When SnTiZr (P-62m, hexagonal) is calculated with PBEsol+DMFT, the coefficient of the T-linear term in the electronic heat capacity is 5.496 mJ/(mol K²). We ran r²SCAN on AuRhLaGe2 (P4/nmm, tetragonal) and found that its E_above_hull is 0.0 meV atom⁻¹, its cohesive energy E_c is 4.94 eV per atom, its DOS at E_F is 0.45 per eV per atom, its bare Sommerfeld coefficient is 5.35 mJ/(mol K²), its mass density is 9.80 g/cc and its formation energy with SOC is -0.832 eV per atom. When In3Ag2Ca (Immm, orthorhombic) is calculated with r²SCAN, the E_above_hull is 53 meV atom⁻¹, the cohesive energy E_c is 2.78 eV per atom, the DOS at E_F is 0.40 per eV per atom, the bare Sommerfeld coefficient is 5.64 mJ/(mol K²) and the mass density is 7.03 g/cc. When Pt2CeGeSi (P4/nmm, tetragonal) is calculated with r²SCAN, the E_above_hull is 0.0 meV atom⁻¹, the cohesive energy E_c is 5.87 eV per atom, the DOS at E_F is 0.61 per eV per atom, the bare Sommerfeld coefficient is 7.20 mJ/(mol K²), the mass density is 11.36 g/cc and the formation energy with SOC is -1.077 eV per atom.